DFT results

Au1 Cr1 O8 S2 in C2/m was studied in r²SCAN+U, where its electron effective mass at 3° from [101] equals 4.8 mₑ, its me*[010] equals 6.7 mₑ and its electron effective mass at 5° from [10−1] equals 20 mₑ.
Within r²SCAN+U, Na1 Np1 O7 P2 in C2 is found to have a formation enthalpy of -2.81 eV/atom.
1L-WS2/zirconium(0001) was studied in r²SCAN+rVV10 (remark: the sheet didn't stay whole), where its unrelaxed W_sep equals 2.61 J/m^2, its sheet-to-surface distance equals 1.84 angstrom, its contact work function equals 4.42 eV and its vacuum level with the sheet relative to that without it equals 0.0819 eV.
Within r²SCAN, Sc3As2Se in Immm is found to have a shear modulus μ of 62.5 GPa, an elastic modulus of 152 GPa, a Poisson's ratio of 0.22, a mass per unit volume of 4.92 g cm⁻³, a bulk modulus under hydrostatic loading of 90.5 GPa and a universal anisotropy factor AU of 0.38.